First-principles data

PBEsol predicts that a La₃Mg₃Ni₂Ga(101̄0) slab (P6̄2m, No. 189) (spin-restricted) has an E_vac − EF of 2.80 eV.
r²SCAN predicts that a RaAu(0 1 0) slab (Cmcm, No. 63) has an E_vac − EF of 2.19 eV.
TASK predicts that a Hf₂As(101̄0) slab (P6̄2m, No. 189) (6.2 Å thick film) has an E_vac − EF of 3.39 eV.
r2SCAN+rVV10 gives a Po₅Te₄I(1 0 1̄) slab (C2/m, No. 12) an E_vac − EF of 4.75 eV.
HSE06 predicts that the (110) surface of V3Mo2Rh (P4/mmm) (4.3 Å film) has an E_vac − EF of 4.48 eV.
HISS gives a VRu₃(101̄0) slab (P6₃/mmc, No. 194) (14.0 Å thick film) an E_vac − EF of 4.58 eV.
BEEF-vdW gives a (0001) film of V (about 11 Å thick, with Mn for the outermost V) an E_vac − EF of 4.57 eV.
r²SCAN gives a NdPtGa(0 0 1) slab (Pnma, No. 62) (top layer Nd, then Pt) an E_vac − EF of 2.91 eV.
r2SCAN+rVV10 predicts that a Hg₃SeS₂(0 0 1) slab (Cc, No. 9) (top layer 3 Hg, then SeS₂) has an E_vac − EF of 4.67 eV.
r²SCAN gives a Ti₂V₂C₃(0 0 1) slab (C2/m, No. 12) an E_vac − EF of 3.65 eV.
r²SCAN predicts that an A15 Mo₃Ga(1 0 0) slab (Pm3̄n, No. 223) has an E_vac − EF of 4.33 eV.
r²SCAN predicts that a zeta′-Ag₂Ga(0001) slab (top layer Ag₃Ga, then Ag₃Ga₂) has an E_vac − EF of 4.03 eV.
r²SCAN gives an YHf₂Sn(1 1 0) slab (Cmcm, No. 63) (top layer Sn, then Hf) an E_vac − EF of 4.36 eV.
r2SCAN+rVV10 gives a C₄₅H₂₇EuO₆(0 1 0) slab (P1, No. 1) (top layer H (out of HC), then H, a half-occupied layer of C, a half-occupied layer of C, H, HC and C) an E_vac − EF of 4.23 eV.
r²SCAN gives the (010) surface of EuCuIn4 (Cmcm) (ending in In over Eu) an E_vac − EF of 3.76 eV.
r²SCAN gives the (010) surface of NbSi (Cmcm) an E_vac − EF of 4.56 eV.
TM predicts that a PdAuIn₂(1 1 0) slab (Fm3̄m, No. 225) (11.7 Å thick film) has an E_vac − EF of 4.38 eV.
r2SCAN+rVV10 predicts that the (010) surface of CuSn2As3 (Cc) has an E_vac − EF of 4.71 eV.
r²SCAN gives the (12-38) surface of Ti4Fe3Co (R-3m) an E_vac − EF of 3.75 eV.
r²SCAN predicts that a BaAl₄(1 0 1) slab (I4/mmm, No. 139) (top layer a half-occupied layer of Ba, then Al) has an E_vac − EF of 2.42 eV.
PBEsol predicts that a Mn₅FeCo₄(1 1 0) slab (P4/mmm, No. 123) (4.0 Å thick film) (remark: doubtful) has an E_vac − EF of 4.74 eV.
r²SCAN gives a Nb₅GaSb₂(4 1 1) slab (I4/mcm, No. 140) an E_vac − EF of 4.04 eV.
r2SCAN+rVV10 predicts that a HfNi₃(022̄1) slab (R3̄m, No. 166) (spin-restricted) has an E_vac − EF of 4.52 eV.
r²SCAN predicts that a Rh₂PtGe₃(0 1 1) slab (Pnma, No. 62) has an E_vac − EF of 4.53 eV.
LDA gives a FePt₂(0 0 1) slab (I4₁/amd, No. 141) (5.7 Å thick film) an E_vac − EF of 5.23 eV.
r²SCAN predicts that a Sc₂PdCu(1 0 0) slab (P4/mmm, No. 123) (top layer a half-occupied layer of Sc, then PdCu) has an E_vac − EF of 3.20 eV.
r²SCAN predicts that a Ba₉Pd₆O₂(31̄2̄1) slab (R3̄, No. 148) has an E_vac − EF of 2.34 eV.
r²SCAN predicts that an YCo₃B₂(112̄0) slab (P6/mmm, No. 191) (top layer 2 Co, then YCoB₂) has an E_vac − EF of 4.21 eV.
r²SCAN gives the (111) surface of ZrAuZnSn (Pmmm) (ending in ZrAuZnSn over ZrAuZnSn) an E_vac − EF of 4.14 eV.
HSE06 gives a Mg₅HfAu₆(1 0 0) slab (C2/m, No. 12) (7.0 Å thick film) an E_vac − EF of 4.04 eV.
r²SCAN predicts that a PaC₂(1 0 1) slab (I4/mmm, No. 139) (top layer Pa, then C) has an E_vac − EF of 3.31 eV.
vdW-DF2 gives a WRu₂Al(1 1 0) slab (P4/mmm, No. 123) (6.3 Å thick film) an E_vac − EF of 4.69 eV.